Simulation summary

When Heusler InPd2Sc is calculated with PBEsol, the frequency of the lowest Γ-point optical mode (negative values denote imaginary frequencies) is 96.87 cm^-1, the average linear thermal expansion coefficient at 300 K is 13.41 ppm/K, the Grüneisen constant γ at 300 K is 2.327, the isobaric heat capacity Cp at T = 300 K is 100.12 J/(mol K) and the S_298.15 is 158.00 J/(mol K).

When tetragonal Au4Pt (I4/m, no. 87) (element: Au) is calculated with PBEsol, harmonic, the ratio of upper to lower edge frequency of the lowest phonon band gap (PBEsol, 1 if no gap) is 1, the phonon zero-point energy (ZPE) with the PBEsol functional is 18.4 meV per atom, the phonon entropy at 298 K calculated with the PBEsol functional is 228.0 J/(mol K), the mean vibration frequency ⟨ω⟩ of gold atoms with the PBEsol functional is 99 cm^-1, the gold mean force constant ⟨F⟩ calculated with PBEsol is 129 N/m and the PBEsol rms displacement of Au along one axis at 0 K is 0.0321 Å.

We ran a learned potential, quasi-harmonic to first order, at constant pressure, on a structure that the potential relaxed and DFT didn't on hexagonal Ga3Hf5H (P6_3/mcm, no. 193) and found that its molar heat capacity Cp at 300 K using a machine-learning force field is 214.2 J/(mol K).

We ran PBEsol on tetragonal Ni2HfSi2 (I4/mmm, no. 139) and found that its frequency of the lowest Γ-point optical mode (negative values denote imaginary frequencies) is 139.5 cm^-1, its average linear thermal expansion coefficient at 300 K is 8.834 ppm/K, its Grüneisen constant γ at 300 K is 1.814, its isobaric heat capacity Cp at T = 300 K is 111.70 J/(mol K) and its S_298.15 is 132.75 J/(mol K).